Computed values

* FeIr3Ga4 (Im-3m, No. 229): PET-OMat-S (machine-learned potential) cell volume 220.3 Å³, number of atoms in the cell 16, volume per atom 13.77 Å³
* Cs2PdF3Cl (Amm2, No. 38): mBEEF cell volume 383.4 Å³, number of atoms in the cell 14, volume per atom 27.39 Å³
* tetragonal CsAuCl3 perovskite (I4/mmm): r2SCAN+rVV10 cell volume (20 atoms) 582.0 Å³
* Ti2V4MoWSi4 (Cm, No. 8): BEEF-vdW cell volume 338.0 Å³, number of formula units Z 2
* GaInAsSb (R3m, No. 160): DFT (PBE) cell volume (hexagonal axes) 361.1 Å³, number of formula units Z 3
* CdGaAlTe4 (Pc, No. 7): DFT (r2SCAN) cell volume (Z = 2) 462.3 Å³
* cobalt(III) oxide hydroxide (R3m, No. 160): DFT (r2SCAN) cell volume (hexagonal axes, Z = 3) 92.28 Å³
* AgCd2BSe4 (I-4, No. 82): DFT (PBEsol) cell volume 372.4 Å³, number of atoms in the cell 16
* Cu3Au-type TaIr3: DFT-LDA cell volume (Z = 1) 57.36 Å³
* CuSnP2 (I-42d, No. 122): DFT (PBE) cell volume (Z = 4) 347.4 Å³
* strontium hexafluorogermanate (Fm-3m, No. 225): DFT (r2SCAN) cell volume (32 atoms) 594.9 Å³
* Pt3Ni2Al (Cmmm, No. 65): EAM (force field) cell volume (Z = 4) 322.7 Å³
* B1 columbium carbide: BEEF-vdW cell volume (8 atoms) 90.32 Å³
* quartz-type boron orthophosphate (P3121, No. 152): DFT (PBEsol) cell volume (18 atoms) 174.3 Å³
* RuCuPtAl (F-43m, No. 216): SOGGA cell volume 217.0 Å³, number of formula units Z 4, volume per atom 13.56 Å³
* ZrSn2S4Se2 (Cm): rVV10 cell volume 448.7 Å³, number of atoms in the cell 18
* clinopyroxene MgGeO3 (C2/c): DFT (PBE) cell volume 451.4 Å³, number of atoms in the cell 40
* Sr2AlSbO6 (Fm-3m, No. 225): DFT (r2SCAN) cell volume (Z = 4) 469.2 Å³, volume per atom 11.73 Å³
* vacancy-ordered double perovskite cesium hexaiodoplatinate(IV): PET-OMat-S (machine-learned potential) cell volume (Z = 4) 1630 Å³
* ZrSSe (P3m1): PBE+D3(BJ) cell volume (Z = 1) 69.25 Å³
* BeZn2 (Amm2): DFT (PBE) cell volume (12 atoms) 151.8 Å³, volume per atom 12.65 Å³
* CaYB8 (Pmmm, No. 47): DFT (r2SCAN) cell volume (Z = 1) 106.5 Å³, volume per atom 10.65 Å³
* rutile-type zirconium(IV) oxide (P42/mnm, No. 136): rigid-ion Morse (force field) cell volume 76.75 Å³, number of atoms in the cell 6
* ordered PbTe0.5S0.5 (Imma, No. 74): DFT (PBE) cell volume (16 atoms) 504.6 Å³